Formula, Symmetry, Method, Remark, Result
Fe2Ir, C2/m, PBEsol, doubtful: it relaxed to a cell whose proportions differ from the given one's by over 8%, magnetic moment 4.55 μB/formula unit
RePt2, Immm, r2SCAN, -, net moment per formula unit 0.00 μB
Ca2MnO3, Immm, r2SCAN+rVV10, other calculations of this phase find no net moment, net magnetic moment 3.45 μB/formula unit
MnCr2As2O10, Fddd, PBE+U, another spin order may be lower, total magnetic moment per formula unit 9.0 μB